First-principles data

r2SCAN+U predicts that CaNi$_{2}$O$_{4}$ (P2/c, #13) (at 300 K) has a wavenumber below which vibrational modes carry 50% of the heat current of 79 cm⁻¹ and a wavenumber below which vibrational modes carry 90% of the heat current of 213 cm⁻¹. r²SCAN gives Sr$_{6}$Y$_{2}$Al$_{4}$O$_{15}$ (C2, #5) (at 300 K) a wavenumber below which vibrational modes carry 90% of the heat current of 416 cm⁻¹. r²SCAN predicts that KSrBe$_{2}$(BO$_{3}$)$_{2}$F (P6$_{3}$/m, #176) (at 300 K) has a wavenumber below which vibrational modes carry 50% of the heat current of 118 cm⁻¹ and a wavenumber below which vibrational modes carry 90% of the heat current of 592 cm⁻¹. r²SCAN gives Ge$_{3}$O$_{4}$ (P4$_{2}$/mbc, #135) (at 300 K) a wavenumber below which vibrational modes carry 50% of the heat current of 51 cm⁻¹ and a wavenumber below which vibrational modes carry 90% of the heat current of 178 cm⁻¹. r²SCAN predicts that Ag (at 300 K) has a wavenumber below which vibrational modes carry 50% of the heat current of 82 cm⁻¹ and a wavenumber below which vibrational modes carry 90% of the heat current of 121 cm⁻¹. r²SCAN gives In$_{7}$GeIrO$_{8}$ (F$\bar{4}$3m, #216) (at 600 K) a wavenumber below which vibrational modes carry 50% of the heat current of 41 cm⁻¹ and a wavenumber below which vibrational modes carry 90% of the heat current of 110 cm⁻¹. r2SCAN+U gives Mn$_{3}$O$_{2}$F$_{4}$ (P4$_{2}$/mnm, #136) (at 600 K) a wavenumber below which vibrational modes carry 50% of the heat current of 83 cm⁻¹ and a wavenumber below which vibrational modes carry 90% of the heat current of 208 cm⁻¹. r²SCAN predicts that MnGaSe$_{3}$ (Pnma, #62) (at 600 K) has a wavenumber below which vibrational modes carry 50% of the heat current of 34 cm⁻¹ and a wavenumber below which vibrational modes carry 90% of the heat current of 91 cm⁻¹. r2SCAN+rVV10 gives botallackite (Cu$_{2}$(OH)$_{3}$Cl) (at 300 K) a wavenumber below which vibrational modes carry 50% of the heat current of 60 cm⁻¹ and a wavenumber below which vibrational modes carry 90% of the heat current of 195 cm⁻¹. r²SCAN predicts that Na$_{2}$PdP$_{2}$O$_{7}$ (C2/c, #15) (at 600 K) has a wavenumber below which vibrational modes carry 50% of the heat current of 46 cm⁻¹ and a wavenumber below which vibrational modes carry 90% of the heat current of 242 cm⁻¹. r²SCAN predicts that LaCuO$_{3}$ (R$\bar{3}$c, #167) (at 300 K) has a wavenumber below which vibrational modes carry 50% of the heat current of 113 cm⁻¹ and a wavenumber below which vibrational modes carry 90% of the heat current of 476 cm⁻¹. r²SCAN predicts that BiSnSbO$_{6}$ (P$\bar{3}$1c, #163) (at 300 K) has a wavenumber below which vibrational modes carry 50% of the heat current of 61 cm⁻¹ and a wavenumber below which vibrational modes carry 90% of the heat current of 286 cm⁻¹. r2SCAN+U gives HoCrTeO$_{6}$ (P$\bar{3}$1c, #163) (at 600 K) a wavenumber below which vibrational modes carry 50% of the heat current of 71 cm⁻¹ and a wavenumber below which vibrational modes carry 90% of the heat current of 255 cm⁻¹. r²SCAN predicts that Rb$_{2}$CuV$_{2}$O$_{4}$(PO$_{4}$)$_{2}$ (P2$_{1}$/c, #14) (at 300 K) has a wavenumber below which vibrational modes carry 90% of the heat current of 367 cm⁻¹. r²SCAN predicts that Ba$_{4}$Hf$_{3}$TiO$_{12}$ (Amm2, #38) (at 300 K) has a wavenumber below which vibrational modes carry 50% of the heat current of 88 cm⁻¹ and a wavenumber below which vibrational modes carry 90% of the heat current of 302 cm⁻¹. r²SCAN predicts that CdBeSe$_{2}$ (I$\bar{4}$2d, #122) (at 600 K) has a wavenumber below which vibrational modes carry 50% of the heat current of 33 cm⁻¹ and a wavenumber below which vibrational modes carry 90% of the heat current of 123 cm⁻¹. r2SCAN+U+rVV10 predicts that CoMoTeO$_{6}$ (P2$_{1}$2$_{1}$2, #18) (at 300 K) has a wavenumber below which vibrational modes carry 50% of the heat current of 54 cm⁻¹ and a wavenumber below which vibrational modes carry 90% of the heat current of 223 cm⁻¹. r²SCAN gives Sr$_{2}$PtTiO$_{6}$ (P2$_{1}$/c, #14) (at 300 K) a wavenumber below which vibrational modes carry 50% of the heat current of 72 cm⁻¹ and a wavenumber below which vibrational modes carry 90% of the heat current of 244 cm⁻¹. r²SCAN predicts that TlSc$_{3}$(BO$_{3}$)$_{4}$ (R32, #155) (at 600 K) has a wavenumber below which vibrational modes carry 50% of the heat current of 95 cm⁻¹ and a wavenumber below which vibrational modes carry 90% of the heat current of 330 cm⁻¹. r²SCAN gives Mg$_{4}$Sb$_{2}$O$_{9}$ (P$\bar{3}$c1, #165) (at 600 K) a wavenumber below which vibrational modes carry 50% of the heat current of 79 cm⁻¹ and a wavenumber below which vibrational modes carry 90% of the heat current of 152 cm⁻¹. r2SCAN+rVV10 predicts that Sr$_{3}$Te$_{2}$S (P$\bar{3}$m1, #164) (at 300 K) has a wavenumber below which vibrational modes carry 50% of the heat current of 53 cm⁻¹ and a wavenumber below which vibrational modes carry 90% of the heat current of 107 cm⁻¹. r²SCAN gives BaNd$_{2}$CoS$_{5}$ (I4/mcm, #140) (at 300 K) a wavenumber below which vibrational modes carry 50% of the heat current of 41 cm⁻¹ and a wavenumber below which vibrational modes carry 90% of the heat current of 131 cm⁻¹. r2SCAN+U gives Sr3CoRuO6 (C2/c) (at 600 K) a wavenumber below which vibrational modes carry 50% of the heat current of 58 cm⁻¹ and a wavenumber below which vibrational modes carry 90% of the heat current of 179 cm⁻¹. r²SCAN gives Ba$_{2}$SrY$_{2}$Cu$_{2}$PtO$_{10}$ (C2/m, #12) (at 300 K) a wavenumber below which vibrational modes carry 50% of the heat current of 53 cm⁻¹ and a wavenumber below which vibrational modes carry 90% of the heat current of 230 cm⁻¹.